When CaMoN$_3$ (space group C2/m) (at 300 K) is calculated with r2SCAN meta-GGA, the grain-interior phonon thermal conductivity parallel to a at 100 nm grain size is 3.6 W/(m·K), the single-grain lattice thermal conductivity κ$_l$ (b axis, 100 nm grain) is 7.7 W/(m·K) and the κ$_L$ along c in a single 100 nm grain is 4.7 W/(m·K). When GeTa$_2$O$_6$ (space group Cc) (at 600 K) is calculated with r2SCAN meta-GGA, the grain-interior phonon thermal conductivity parallel to a at 100 nm grain size is 1.8 W/(m·K), the single-grain lattice thermal conductivity κ$_l$ (b axis, 100 nm grain) is 2.3 W/(m·K) and the κ$_L$ along c in a single 100 nm grain is 3.1 W/(m·K). We ran r2SCAN+U on Mg$_3$MnO$_2$(BO$_3$)$_2$ (space group C2/m) (at 300 K) and found that its grain-interior phonon thermal conductivity parallel to a at 100 nm grain size is 6.9 W/(m·K), its single-grain lattice thermal conductivity κ$_l$ (b axis, 100 nm grain) is 22 W/(m·K) and its κ$_L$ along c in a single 100 nm grain is 13 W/(m·K). When CaSF (space group Cmce) (at 600 K) is calculated with r2SCAN meta-GGA, the grain-interior phonon thermal conductivity parallel to a at 100 nm grain size is 1.3 W/(m·K), the single-grain lattice thermal conductivity κ$_l$ (b axis, 100 nm grain) is 2.1 W/(m·K) and the κ$_L$ along c in a single 100 nm grain is 2.0 W/(m·K). We ran r2SCAN+U on WMo$_2$O$_6$ (space group P4$_2$/mnm) (at 600 K) and found that its grain-interior phonon thermal conductivity parallel to a at 100 nm grain size is 7.9 W/(m·K), its single-grain lattice thermal conductivity κ$_l$ (b axis, 100 nm grain) is 7.9 W/(m·K) and its κ$_L$ along c in a single 100 nm grain is 6.7 W/(m·K). We ran r2SCAN meta-GGA on melilite-type Pr$_2$Be$_2$GeO$_7$ (at 300 K) and found that its grain-interior phonon thermal conductivity parallel to a at 100 nm grain size is 4.3 W/(m·K), its single-grain lattice thermal conductivity κ$_l$ (b axis, 100 nm grain) is 4.3 W/(m·K) and its κ$_L$ along c in a single 100 nm grain is 3.9 W/(m·K). We ran r2SCAN meta-GGA on Ho(TeO$_3$)Cl (space group Pnma) (at 300 K) and found that its grain-interior phonon thermal conductivity parallel to a at 100 nm grain size is 0.76 W/(m·K), its single-grain lattice thermal conductivity κ$_l$ (b axis, 100 nm grain) is 2.3 W/(m·K) and its κ$_L$ along c in a single 100 nm grain is 1.4 W/(m·K). When Na2ZnGeO4 (space group Pc) (at 600 K) is calculated with r2SCAN meta-GGA, the grain-interior phonon thermal conductivity parallel to a at 100 nm grain size is 2.7 W/(m·K), the single-grain lattice thermal conductivity κ$_l$ (b axis, 100 nm grain) is 2.0 W/(m·K) and the κ$_L$ along c in a single 100 nm grain is 2.9 W/(m·K). We ran r2SCAN+rVV10 on CaAgBi (space group P63mc) (at 300 K) and found that its grain-interior phonon thermal conductivity parallel to a at 100 nm grain size is 1.2 W/(m·K), its single-grain lattice thermal conductivity κ$_l$ (b axis, 100 nm grain) is 1.2 W/(m·K) and its κ$_L$ along c in a single 100 nm grain is 1.6 W/(m·K). When CoZrSbO$_6$ (space group P4$_2$nm) (at 600 K) is calculated with r2SCAN+U, the grain-interior phonon thermal conductivity parallel to a at 100 nm grain size is 3.6 W/(m·K), the single-grain lattice thermal conductivity κ$_l$ (b axis, 100 nm grain) is 3.6 W/(m·K) and the κ$_L$ along c in a single 100 nm grain is 3.4 W/(m·K). When Ca$_2$Sc$_2$Si$_2$O (space group I4/mmm) (at 600 K) is calculated with r2SCAN meta-GGA (remark: metallic, and in good metals electrons carry most of the heat; the lattice part leaves out scattering by electrons, so may be too high), the grain-interior phonon thermal conductivity parallel to a at 100 nm grain size is 3.7 W/(m·K), the single-grain lattice thermal conductivity κ$_l$ (b axis, 100 nm grain) is 3.7 W/(m·K) and the κ$_L$ along c in a single 100 nm grain is 1.4 W/(m·K). We ran r2SCAN meta-GGA on Ca$_3$BN$_3$ (space group P4/mmm) (at 300 K) and found that its grain-interior phonon thermal conductivity parallel to a at 100 nm grain size is 9.7 W/(m·K), its single-grain lattice thermal conductivity κ$_l$ (b axis, 100 nm grain) is 9.7 W/(m·K) and its κ$_L$ along c in a single 100 nm grain is 3.9 W/(m·K). When BaErCuS$_3$ (space group Cmcm) (at 300 K) is calculated with r2SCAN meta-GGA, the grain-interior phonon thermal conductivity parallel to a at 100 nm grain size is 3.3 W/(m·K), the single-grain lattice thermal conductivity κ$_l$ (b axis, 100 nm grain) is 1.3 W/(m·K) and the κ$_L$ along c in a single 100 nm grain is 1.9 W/(m·K). We ran r2SCAN meta-GGA on HfNb$_3$O$_6$ (space group R-3) (at 600 K) and found that its grain-interior phonon thermal conductivity parallel to a at 100 nm grain size is 3.4 W/(m·K), its single-grain lattice thermal conductivity κ$_l$ (b axis, 100 nm grain) is 3.4 W/(m·K) and its κ$_L$ along c in a single 100 nm grain is 3.7 W/(m·K). When SrAcAl3O7 (space group Cmm2) (at 600 K) is calculated with r2SCAN meta-GGA, the grain-interior phonon thermal conductivity parallel to a at 100 nm grain size is 2.0 W/(m·K), the single-grain lattice thermal conductivity κ$_l$ (b axis, 100 nm grain) is 2.2 W/(m·K) and the κ$_L$ along c in a single 100 nm grain is 1.4 W/(m·K). When Ba3MgRu2O9 (space group P-3m1) (at 600 K) is calculated with r2SCAN meta-GGA, the grain-interior phonon thermal conductivity parallel to a at 100 nm grain size is 2.6 W/(m·K), the single-grain lattice thermal conductivity κ$_l$ (b axis, 100 nm grain) is 2.6 W/(m·K) and the κ$_L$ along c in a single 100 nm grain is 2.4 W/(m·K). When SrZrSe$_3$ (strontium zirconium selenide) (space group Pnma) (at 600 K) is calculated with r2SCAN+rVV10, the grain-interior phonon thermal conductivity parallel to a at 100 nm grain size is 0.62 W/(m·K), the single-grain lattice thermal conductivity κ$_l$ (b axis, 100 nm grain) is 1.4 W/(m·K) and the κ$_L$ along c in a single 100 nm grain is 0.57 W/(m·K). When SrEr$_2$O$_4$ (space group Pnma) (at 300 K) is calculated with r2SCAN meta-GGA, the grain-interior phonon thermal conductivity parallel to a at 100 nm grain size is 2.5 W/(m·K), the single-grain lattice thermal conductivity κ$_l$ (b axis, 100 nm grain) is 6.7 W/(m·K) and the κ$_L$ along c in a single 100 nm grain is 2.3 W/(m·K). We ran r2SCAN+U on AgCuCrF$_6$ (space group C2/c) (at 300 K) and found that its grain-interior phonon thermal conductivity parallel to a at 100 nm grain size is 1.4 W/(m·K), its single-grain lattice thermal conductivity κ$_l$ (b axis, 100 nm grain) is 1.3 W/(m·K) and its κ$_L$ along c in a single 100 nm grain is 0.70 W/(m·K). We ran r2SCAN meta-GGA on CuAlHfS$_4$ (space group Imma) (at 600 K) and found that its grain-interior phonon thermal conductivity parallel to a at 100 nm grain size is 1.5 W/(m·K), its single-grain lattice thermal conductivity κ$_l$ (b axis, 100 nm grain) is 1.5 W/(m·K) and its κ$_L$ along c in a single 100 nm grain is 1.1 W/(m·K). We ran r2SCAN meta-GGA on Al2O3 (space group C2/m) (at 600 K) and found that its grain-interior phonon thermal conductivity parallel to a at 100 nm grain size is 9.2 W/(m·K), its single-grain lattice thermal conductivity κ$_l$ (b axis, 100 nm grain) is 11 W/(m·K) and its κ$_L$ along c in a single 100 nm grain is 6.0 W/(m·K). We ran r2SCAN+rVV10 on SnSe (space group I4/m) (at 300 K) and found that its grain-interior phonon thermal conductivity parallel to a at 100 nm grain size is 0.50 W/(m·K), its single-grain lattice thermal conductivity κ$_l$ (b axis, 100 nm grain) is 0.50 W/(m·K) and its κ$_L$ along c in a single 100 nm grain is 2.0 W/(m·K). We ran r2SCAN meta-GGA on Al$_2$WO$_6$ (space group P-31m) (at 600 K) and found that its grain-interior phonon thermal conductivity parallel to a at 100 nm grain size is 7.1 W/(m·K), its single-grain lattice thermal conductivity κ$_l$ (b axis, 100 nm grain) is 7.1 W/(m·K) and its κ$_L$ along c in a single 100 nm grain is 7.7 W/(m·K). When SrHf(BO$_3$)$_2$ (space group R-3) (at 300 K) is calculated with r2SCAN meta-GGA, the grain-interior phonon thermal conductivity parallel to a at 100 nm grain size is 4.2 W/(m·K), the single-grain lattice thermal conductivity κ$_l$ (b axis, 100 nm grain) is 4.2 W/(m·K) and the κ$_L$ along c in a single 100 nm grain is 2.5 W/(m·K). We ran r2SCAN meta-GGA on Ba(N$_3$)Cl (space group P2$_1$/m) (at 300 K) and found that its grain-interior phonon thermal conductivity parallel to a at 100 nm grain size is 1.9 W/(m·K) and its κ$_L$ along c in a single 100 nm grain is 1.2 W/(m·K). We ran r2SCAN meta-GGA on columbite-type magnesium metavanadate (at 600 K) and found that its grain-interior phonon thermal conductivity parallel to a at 100 nm grain size is 2.4 W/(m·K), its single-grain lattice thermal conductivity κ$_l$ (b axis, 100 nm grain) is 2.1 W/(m·K) and its κ$_L$ along c in a single 100 nm grain is 3.9 W/(m·K). When NaYbSiO4 (space group Pnma) (at 300 K) is calculated with r2SCAN meta-GGA, the grain-interior phonon thermal conductivity parallel to a at 100 nm grain size is 2.9 W/(m·K), the single-grain lattice thermal conductivity κ$_l$ (b axis, 100 nm grain) is 4.3 W/(m·K) and the κ$_L$ along c in a single 100 nm grain is 3.3 W/(m·K). When Nb3SeBr7 (space group P3m1) (at 300 K) is calculated with r2SCAN+rVV10, the grain-interior phonon thermal conductivity parallel to a at 100 nm grain size is 3.4 W/(m·K), the single-grain lattice thermal conductivity κ$_l$ (b axis, 100 nm grain) is 3.4 W/(m·K) and the κ$_L$ along c in a single 100 nm grain is 0.67 W/(m·K). When Na$_2$BSO$_4$F$_3$ (space group P-1) (at 300 K) is calculated with r2SCAN meta-GGA, the grain-interior phonon thermal conductivity parallel to a at 100 nm grain size is 0.87 W/(m·K), the single-grain lattice thermal conductivity κ$_l$ (b axis, 100 nm grain) is 1.1 W/(m·K) and the κ$_L$ along c in a single 100 nm grain is 1.1 W/(m·K). When CuCoPdO4 (space group Imma) (at 300 K) is calculated with r2SCAN+U, the grain-interior phonon thermal conductivity parallel to a at 100 nm grain size is 9.6 W/(m·K), the single-grain lattice thermal conductivity κ$_l$ (b axis, 100 nm grain) is 10 W/(m·K) and the κ$_L$ along c in a single 100 nm grain is 8.9 W/(m·K). We ran r2SCAN meta-GGA on SrPdWO$_6$ (space group P312) (at 600 K) and found that its grain-interior phonon thermal conductivity parallel to a at 100 nm grain size is 2.4 W/(m·K), its single-grain lattice thermal conductivity κ$_l$ (b axis, 100 nm grain) is 2.4 W/(m·K) and its κ$_L$ along c in a single 100 nm grain is 1.3 W/(m·K). We ran r2SCAN+rVV10 on Ba2Sn3S8 (space group C2/m) (at 600 K) and found that its grain-interior phonon thermal conductivity parallel to a at 100 nm grain size is 0.88 W/(m·K), its single-grain lattice thermal conductivity κ$_l$ (b axis, 100 nm grain) is 0.90 W/(m·K) and its κ$_L$ along c in a single 100 nm grain is 1.2 W/(m·K).